Simulation summary

Formula; Space group; Functional; Result
rhombohedral Cr3Co2O12; R-3, No. 148; r2SCAN meta-GGA; unit cell volume (hexagonal axes, 102 atoms) 1339 Å³
orthorhombic CdBe2Se3; Fdd2, No. 43; PET-OMAD-S+D3(BJ) (machine-learned potential); unit cell volume (96 atoms) 1860 Å³
Na4PNBr2; P3m1; DFT (PBE); "unit cell volume 188.1 Å³; number of formula units Z 1"
3R-molybdenum(IV) sulfide; R3m, No. 160; MACE-MPA-0+D3(BJ) (machine-learned potential); unit cell volume (hexagonal axes, Z = 3) 157.6 Å³
trigonal SnTi2Sr3O9; P-3m1, No. 164; DFT (PBE); "unit cell volume 191.8 Å³; number of atoms in the cell 15; volume per atom 12.79 Å³"
triclinic Sn7Ge15IrO48As; P1, No. 1; r²SCANh; unit cell volume (72 atoms) 940.3 Å³
Cu2ZnBr4; P-42m; HSE06 hybrid DFT; "unit cell volume 184.0 Å³; number of formula units Z 1; volume per atom 26.29 Å³"
MgLaNi2Al2; P-3m1; DFT (PBEsol); "unit cell volume 108.3 Å³; number of formula units Z 1"
orthorhombic Al3GaP2As2; Pmm2, No. 25; GFN1-xTB (tight binding); "unit cell volume 174.7 Å³; number of atoms in the cell 8; volume per atom 21.84 Å³"
rhombohedral potassium dichloroiodate(I); R-3m, No. 166; HSE06 hybrid DFT; "unit cell volume (hexagonal axes) 407.5 Å³; number of atoms in the cell 12; volume per atom 33.96 Å³"
double perovskite AgTlCs2Br6; -; r²SCAN+rVV10; "unit cell volume 1348 Å³; number of atoms in the cell 40"
Ba6Cm2Mo3O18; P-1; r²SCAN+U; "unit cell volume 455.6 Å³; number of atoms in the cell 29"